formula & space group & functional & result \\
\hline
LaCo2 & P6/mmm & DFT (r2SCAN) & La-5d N(EF) per eV per La atom 0.19; La-4f N(EF) per eV per La atom 0.024; Co-3d N(EF) per eV per Co atom 0.24 \\
Ca3Al8 & Immm & DFT (r2SCAN) & Ca-3d N(EF) per eV per Ca atom 0.40; Al-3p N(EF) per eV per Al atom 0.28 \\
CaMg14Al & Amm2 & DFT (r2SCAN) & Ca-3d N(EF) per eV per Ca atom 0.94; Al-3p N(EF) per eV per Al atom 0.53 \\
Cu3Ag & Cmmm & DFT (r2SCAN) & Cu-3d N(EF) per eV per Cu atom 0.092; Ag-4d N(EF) per eV per Ag atom 0.051 \\
Sc6Sb3AsSe2 & C2/m & DFT (r2SCAN) & Sc-3d N(EF) per eV per Sc atom 0.60; Sb-5s N(EF) per eV per Sb atom 0.003; Sb-5p N(EF) per eV per Sb atom 0.087; As-4s N(EF) per eV per As atom 0.004; As-4p N(EF) per eV per As atom 0.053; Se-4p N(EF) per eV per Se atom 0.048 \\
La12SnSi5 & Immm & DFT (r2SCAN) & La-5d N(EF) per eV per La atom 0.86; La-4f N(EF) per eV per La atom 0.070; Sn-5s N(EF) per eV per Sn atom 0.004; Sn-5p N(EF) per eV per Sn atom 0.10; Si-3p N(EF) per eV per Si atom 0.095 \\
Y4SbTeSe2 & P2/m & r2SCAN+rVV10 & Y-4d N(EF) per eV per Y atom 0.67; Sb-5s N(EF) per eV per Sb atom 0.005; Sb-5p N(EF) per eV per Sb atom 0.11; Te-5s N(EF) per eV per Te atom 0.004; Te-5p N(EF) per eV per Te atom 0.082; Se-4p N(EF) per eV per Se atom 0.050 \\
Sc3Zr4TaN8 & R-3m & DFT (r2SCAN) & Sc-3d N(EF) per eV per Sc atom 0.28; Zr-4d N(EF) per eV per Zr atom 0.51; Ta-5d N(EF) per eV per Ta atom 0.64; N-2p N(EF) per eV per N atom 0.096 \\
Ba4Sb2F & I4/mmm & r2SCAN+rVV10 & Ba-5d N(EF) per eV per Ba atom 1.14; Sb-5s N(EF) per eV per Sb atom 0.007; Sb-5p N(EF) per eV per Sb atom 0.084; F-2p N(EF) per eV per F atom 0.036 \\
ScNb2Al4 & I4/mmm & DFT (r2SCAN) & Sc-3d N(EF) per eV per Sc atom 0.54; Nb-4d N(EF) per eV per Nb atom 0.66; Al-3p N(EF) per eV per Al atom 0.13 \\
Sm-type Tm & - & DFT (r2SCAN) & Tm-5d N(EF) per eV per Tm atom 0.62 \\
MoFeGaC & P-3m1 & DFT (r2SCAN) & Mo-4d N(EF) per eV per Mo atom 0.70; Fe-3d N(EF) per eV per Fe atom 0.78; Ga-4s N(EF) per eV per Ga atom 0.031; Ga-4p N(EF) per eV per Ga atom 0.10; C-2p N(EF) per eV per C atom 0.080 \\
Sr3In3Sn2 & Cmcm & DFT (r2SCAN) & Sr-4d N(EF) per eV per Sr atom 0.48; In-5s N(EF) per eV per In atom 0.098; In-5p N(EF) per eV per In atom 0.40; Sn-5s N(EF) per eV per Sn atom 0.081; Sn-5p N(EF) per eV per Sn atom 0.32 \\
LaZr2Cu & P4mm & DFT (r2SCAN) & La-5d N(EF) per eV per La atom 1.00; La-4f N(EF) per eV per La atom 0.14; Zr-4d N(EF) per eV per Zr atom 0.58; Cu-3d N(EF) per eV per Cu atom 0.062 \\
Hf2PtAl2 & P4/mbm & DFT (r2SCAN) & Hf-5d N(EF) per eV per Hf atom 0.50; Pt-5d N(EF) per eV per Pt atom 0.096; Al-3p N(EF) per eV per Al atom 0.18 \\
La2Co3Sn & R-3m & DFT (r2SCAN) & La-5d N(EF) per eV per La atom 0.68; La-4f N(EF) per eV per La atom 0.088; Co-3d N(EF) per eV per Co atom 0.63; Sn-5s N(EF) per eV per Sn atom 0.022; Sn-5p N(EF) per eV per Sn atom 0.37 \\